RbAgCoBr₄ in P2₁/m, #11
functional: r2SCAN+U+rVV10
electron density of states mass: 6.9 m_e
effective density of conduction states at 300 K: 4.5e+20 per cm³
distance to the next conduction band of its spin: 0.04 eV
hole mass: 2.5 m_e
hole density of states mass: 7.2 m_e
effective density of valence states at 300 K: 4.8e+20 per cm³

PtF3 in R-3
functional: r2SCAN
electron density of states mass: 4.9 m_e
effective density of conduction states at 300 K: 2.8e+20 per cm³
distance to the next conduction band of its spin: 0.14 eV
distance to the conduction bottom of the other spin: 0.20 eV
hole mass: 3.1 m_e
hole density of states mass: 5.3 m_e